Calculated properties

Sr₂ZnSnSe₅ in Cmc2₁ by r2SCAN+rVV10 => volume 26.0 Å³/atom
AgMnSnSe₄ in Imma by PBEsol+DMFT => largest lasting moment of a d shell in the paramagnet 3.224 μB, largest instantaneous moment of a d shell 3.466 μB
Ba₄AlSbO₈ in Cmmm by r2SCAN => field gradient Vzz (Al) -4.35 ×10²¹ V/m², field gradient's asymmetry (Al) 0.00, quadrupole coupling size (Al) 15.4 MHz, highest NQR line (Al) 4.63 MHz, field gradient Vzz (Sb) -5.83 ×10²¹ V/m², field gradient's asymmetry (Sb) 0.04
CuMnTeS in R3m by r2SCAN => volume 23.1 Å³/atom
NaYO₂ in C2/c, 600 K by r2SCAN => median free path (heat carriers) 16 nm, median speed (heat carriers) 3.6 km/s, median lifetime (heat carriers) 4.3 ps
CuGa₃As₂Te₂ in P4̄m2 by r2SCAN+rVV10 => field gradient Vzz (Cu) -1.53 ×10²¹ V/m², field gradient's asymmetry (Cu) 0.00, quadrupole coupling size (Cu) 8.13 MHz, highest NQR line (Cu) 4.06 MHz, field gradient Vzz (As) -1.41 ×10²¹ V/m², field gradient's asymmetry (As) 0.51
Li₂Ca₄SbAsO₂ in P4/mmm, (1 0 1) surface plane by r2SCAN+rVV10 => surface energy 1.09 J/m2
Sr6Bi2O11 in P1 by r2SCAN => refractive indices for light polarised (at θ = 89° from z and φ = 161° from x) 1.942, refractive indices for light polarised (at θ = 60° from z and φ = 71° from x) 1.957, refractive indices for light polarised (at θ = 30° from z and φ = −107° from x) 1.986
TiB (001)/monoclinic ZrO₂ (111̄) interface by r2SCAN+rVV10 => shortest distance across 2.04 Å, interface dipole -0.24 eV
Ag₄LiI₅ in R3̄m, constrained to the Na₄LiI₅ lattice by HSE06 => calculated band gap 2.42 eV
Mg3La2 in C2/m by HISS => calculated band gap 0.00 eV
MgCdTe2 in R3m, interstitial H by DD-RSH-CAM => transition level above valence band (+1/-1) 1.42 eV, transition level below conduction band (+1/-1) 1.34 eV
TiMoN2 in P4/mmm by r2SCAN => plasma frequency 6.13 eV, rms Fermi velocity 5.49 ×10⁵ m/s, resistivity times mean free path 7.32 ×10⁻¹⁶ Ω m², lowest plasma frequency 5.98 eV, highest plasma frequency 6.43 eV, resistivity times mean free path along best axis 6.86 ×10⁻¹⁶ Ω m²
Zr₃Pd₂In₃ in P6̄2m by r2SCAN => elastic constant (C11) 181 GPa, elastic constant (C12) 88.5 GPa, elastic constant (C13) 99.1 GPa, elastic constant (C33) 133 GPa, elastic constant (C44) 65.5 GPa
NbFeSb in P6₃mc by HSE06 => calculated smallest direct gap 0.566 eV
K₃Ag₃ZnF₈ in R3̄m by r2SCAN => calculated band gap 2.42 eV